Simulation summary

Hf6TiIn (space group P4/mmm); DFT-r2SCAN; first-neighbor distance r(Hf–Hf): 3.08 angstrom; minimum hafnium–titanium bond distance d_min: 3.08 angstrom; minimum hafnium–indium bond distance d_min: 3.10 angstrom
cubic Co3O4 (cobalt(II,III) oxide) (space group Fd-3m, no. 227); r2SCAN+U; maximum sphere-projected spin moment: 2.45 Bohr magnetons; vs experiment: ordered moment = 3.25 μB (for Co, 4.2 K, Co2+ site)
rhombohedral In2B2N3P (space group R3m, no. 160); r2SCAN+rVV10; atomic volume: 11.8 Å³/atom
monoclinic NaCuSO4F (space group C2/c, no. 15); DFT-r2SCAN; elastic constant C11: 68.8 GPa; elastic constant C12: 30.0 GPa; elastic constant C13: 24.1 GPa; elastic constant C22: 161 GPa; elastic constant C23: 40.4 GPa; elastic constant C33: 125 GPa
rhombohedral Zn3Pd2 (space group R-3m, no. 166); DFT-r2SCAN; unscreened Drude plasma frequency ħω_p: 6.58 eV; smallest principal value of unscreened ħω_p: 4.91 eV; lowest plasmon energy: 12.91 eV; localized surface plasmon resonance quality factor −ε1/ε2 at 633 nm: 0.77; solar absorptivity of the opaque material: 32 %; daylight transmittance of a 10 nm film: 34 %
orthorhombic PdLa (space group Pnma, no. 62); DFT-r2SCAN; real part of the dielectric function at 633 nm: -1.3; optical dielectric constant (imaginary part, 633 nm): 20
monoclinic HfCrCa2O6 (space group P21/c, no. 14), (10-1) face, O termination above O and O; r2SCAN+U; surface formation energy: 1.31 J m⁻²
monoclinic Sc3Na6Sb5Se15 (space group Cm, no. 8), spin polarization neglected; r2SCAN+rVV10; D_calc: 4.75 g/cc; cohesive energy (E_coh): 3.64 eV per atom
Cs8As2Te (space group Immm); r2SCAN+rVV10; number of 5p electrons per cesium atom in filled states: 5.9; occupied Cs 5p band centre relative to the VBM: -10.13 eV; number of 4s electrons per arsenic atom in filled states: 1.8; occupied As 4s band centre relative to the VBM: -8.29 eV; number of 4p electrons per arsenic atom in filled states: 4.8; occupied As 4p band centre relative to the VBM: -0.34 eV
monoclinic Hg2Rb2TeSe (space group C2/m, no. 12); optPBE-vdW; calculated direct gap Eg,dir: 1.586 eV
P21/c Ba3As14(010) on Ia-3 In2O3(110); r2SCAN+rVV10 with HSE06 band edges; barrier height for holes going from Ba3As14 to In2O3: 2.20 eV; barrier height for electrons going from In2O3 to Ba3As14: 1.36 eV
monoclinic Ti8Ge2Sb (space group C2/m, no. 12); DFT-r2SCAN; density of states at the Fermi level: 0.77 per eV per atom
Cs3RbAu4 (space group Pmmm); DFT-r2SCAN; energy above the convex hull: 14 meV atom⁻¹; cohesive energy (E_coh): 2.40 eV per atom; D_calc: 6.96 g/cc; formation energy with SOC: -0.281 eV per atom
trigonal Sn3ZrS4Se4 (space group P3m1, no. 156); r2SCAN+D3(BJ) (remark: doubtful); mh* (harmonic average over directions): 0.590 m_e
tetragonal CrCuTeO6 (space group P42nm, no. 102); DFT-r2SCAN; highest magnetic moment on any atom: 2.14 Bohr magnetons; net magnetization: 0.13 T; ferromagnetic stabilization energy relative to the lowest competing magnetic order: -91 meV per magnetic atom
rhombohedral RbSn2P3O12 (space group R-3, no. 148), Ni-for-Sn substitution (Ni_{Sn}), Wyckoff 6c, x = 0, y = 0, z = 0.15, in the chemical potential limit that most favors the defect; r2SCAN with HSE06 band edges (remark: further charges may be stable); formation energy at the VBM for charge state 0: 3.01 eV; formation energy at the VBM for charge state -1: 4.89 eV; formation energy at the VBM for charge state -2: 7.86 eV; formation energy at the VBM for charge state -3: 14.07 eV; formation energy at the VBM for charge state -4: 19.68 eV